Simulation summary

[r2SCAN] triclinic MgAgF5 (P-1): unit cell volume = 93.31 Å³, number of formula units Z = 1
[r²SCAN+D3(BJ)] monoclinic NO2 (P2_1/c): unit-cell volume = 146.8 Å³, number of formula units Z = 4, volume per atom = 12.23 Å³
[r²SCAN+D3] ZrNI (R-3m): cell volume V (hexagonal axes) = 379.1 Å³, number of atoms in the cell = 18
[PET-OMat-S (machine-learned potential)] rock-salt MgS (Fm-3m): unit-cell volume (Z = 4) = 142.7 Å³
[r2SCAN] orthorhombic Ir3Ru (Cmmm): conventional cell volume (8 atoms) = 112.1 Å³
[LDA] MgCuZnCdSe4 (I-4): conventional cell volume = 376.5 Å³, number of formula units Z = 2
[r²SCAN+rVV10] rhombohedral SnTl2As2O6 (R-3m): cell volume (hexagonal axes) = 526.7 Å³, number of atoms in the cell = 33
[revPBE] TiTaC (P3m1): unit cell volume (Z = 1) = 41.12 Å³
[LDA] hexagonal ordered NbAs0.4P0.6 (P-6m2): volume of the unit cell (10 atoms) = 161.2 Å³
[r2SCAN] tetragonal MgKCl3 (P4/mbm): unit-cell volume (Z = 2) = 241.5 Å³
[B3LYP] tetragonal EuLi2GeS4 (I-42m): unit-cell volume = 348.3 Å³, number of formula units Z = 2, volume per atom = 21.77 Å³
[r2SCAN] trigonal Ti6O (P-31c): cell volume V (14 atoms) = 213.1 Å³
[r2SCAN] trigonal Mg5Hg3S7Se (P3m1): cell volume = 389.5 Å³, number of formula units Z = 1, volume per atom = 24.34 Å³
[optB88-vdW] orthorhombic HfSiO4 (Cmmm): unit-cell volume = 124.9 Å³, number of atoms in the cell = 12
[r2SCAN] monoclinic ordered Si0.5Ge2.5C2 (Cm): unit cell volume = 265.1 Å³, number of atoms in the cell = 20
[PET-OMat-S (machine-learned potential)] trigonal HgS (P3_221): unit cell volume = 166.6 Å³, number of formula units Z = 3
[PBEsol] KYZr2O6 (P4/mmm): cell volume = 135.4 Å³, number of atoms in the cell = 10, volume per atom = 13.54 Å³
[PBEsol] orthorhombic ZrMgO3 (Cmcm): volume of the unit cell = 474.3 Å³, number of formula units Z = 8, volume per atom = 11.86 Å³
[PBEsol] monoclinic CaAsP (Pm): cell volume = 124.4 Å³, number of atoms in the cell = 6
[r2SCAN] cubic Sn2Hg3Cs2 (I2_13): unit cell volume = 1202 Å³, number of formula units Z = 4, volume per atom = 42.93 Å³
[PET-OMat-S (machine-learned potential)] cubic CsPCl6 (F-43m): unit cell volume (Z = 4) = 1151 Å³, volume per atom = 35.96 Å³
[PBE] hexagonal TiBaO3: conventional cell volume = 406.3 Å³, number of formula units Z = 6, volume per atom = 13.54 Å³
[r²SCAN+U] rhombohedral Sn15Ni16AsO48 (R3): volume of the unit cell (hexagonal axes) = 2669 Å³, number of formula units Z = 3
[PBEsol] La3TiSb5 (P63/mcm): cell volume (18 atoms) = 479.3 Å³
[r²SCAN+rVV10] orthorhombic InScO2Cl2 (Pmm2): cell volume = 113.3 Å³, number of formula units Z = 1, volume per atom = 18.89 Å³
[LDA] Al: cell volume V (4 atoms) = 63.51 Å³, volume per atom = 15.88 Å³
[PBE] BiAgCs2Cl6 double perovskite (Fm-3m): volume of the unit cell (40 atoms) = 1310 Å³
[PET-OMat-S (machine-learned potential)] monoclinic Au2Rb3CsHCl (Pm): conventional cell volume (Z = 1) = 323.6 Å³
[PET-OMAD-S (machine-learned potential)] trigonal Ta2Li2Se3S (P3m1): volume of the conventional unit cell = 135.6 Å³, number of atoms in the cell = 8
[BLYP] SnTi2C MAX phase: volume of the unit cell = 125.8 Å³, number of formula units Z = 2
[PET-MAD-S 1.6+D3(BJ) (machine-learned potential)] rhombohedral Hg6MgTe7 (R3m): unit cell volume (hexagonal axes) = 1454 Å³, number of formula units Z = 3
[r²SCAN+rVV10] trigonal GaIn5P4As2 (P3m1): cell volume = 305.2 Å³, number of formula units Z = 1